Computed values

Compound & Symmetry & Theory & Remark & Result \\
\hline
NiZr$_{6}$Te$_{2}$ & P$\bar{6}$2m, hexagonal & r²SCAN & - & unit cell volume 191.3 Å³; number of atoms in the cell 9; volume per atom 21.26 Å³ \\
NbTaGe & Fmmm, orthorhombic & SevenNet-0 (machine-learned potential) & - & unit cell volume (Z = 8) 414.3 Å³ \\
Tl2AlF6 & C2/m & SevenNet-0 (machine-learned potential) & doubtful: it relaxed to a cell whose proportions differ from the given one's by over 8% & unit cell volume (Z = 2) 300.9 Å³; volume per atom 16.72 Å³ \\
CrAg$_{2}$O$_{2}$ & P$\bar{3}$m1, trigonal & r²SCAN & - & unit cell volume 65.12 Å³; number of formula units Z 1 \\
Mg2Zn6Se3STe4 & Fmm2 & HSE & - & unit-cell volume 1689 Å³; number of formula units Z 4 \\
GaCo$_{4}$Mn$_{2}$P & P4/mmm, tetragonal & r²SCAN & - & unit cell volume 88.72 Å³; number of formula units Z 1; volume per atom 11.09 Å³ \\
Ta$_{5}$Ge$_{3}$ & I4/mcm, tetragonal & GGA-PBEsol & - & volume of the unit cell 521.6 Å³; number of atoms in the cell 32; volume per atom 16.30 Å³ \\
lithium aluminum disulfide & P$\bar{4}$m2, tetragonal & LDA & - & cell volume 75.41 Å³; number of atoms in the cell 4 \\